DFT results

MgHg2S3 (space group Cmc2_1, No. 36) by r2SCAN with spin–orbit coupling (remark: The undoped crystal's own electrons and holes change the coefficient by 10 μV/K or more up to 10¹⁸ per cm³ at 900 K, and the second set's often at heavier doping and lower temperature too. Those values hang on the gap, and on giving electrons and holes the same relaxation time. r2SCAN usually makes a gap too narrow. HSE06 gives these bands a gap of 1.74 eV) -> undoped Seebeck coefficient (600 K) -758 μV/K, undoped Seebeck coefficient (900 K) -495 μV/K
K2Cm2Ti3O10 (space group I4/mmm, No. 139) by r2SCAN meta-GGA -> energy above hull 15 meV/atom, cohesive energy 6.24 eV/atom, density 6.63 g/cm³, net moment 0.00 μB per formula unit, formation energy with spin-orbit coupling -3.189 eV/atom
Ba3Re2O9 (space group R-3m, No. 166) by HSE06 hybrid DFT -> density 7.83 g/cm³
ordered ZnSnAs0.5Sb1.5 (space group C2, No. 5) by DFT-LDA -> formation energy -0.04 eV per atom
Sr3SnN (space group Cmmm, No. 65) by r2SCAN+rVV10 -> states at the Fermi level 0.076 per eV per atom
Sr4Rh2Ga3 (space group C2/m, No. 12) by r2SCAN meta-GGA -> interband ε2 (3 eV) 7.9, interband ε2 (5 eV) 4.1
phoenicochroite (Pb2CrO5) by r2SCAN meta-GGA -> electronic permittivity by r2SCAN 4.92
Ge, As-Sb pair (AsGe–SbGe) by r2SCAN meta-GGA -> lowest energy found relative to the nearest pair (charge +2, 4.01 Å apart) -0.18 eV, lowest energy found relative to the nearest pair (charge +2, 4.71 Å apart) -0.21 eV, lowest energy found relative to the nearest pair (charge +2, 5.68 Å apart) -0.24 eV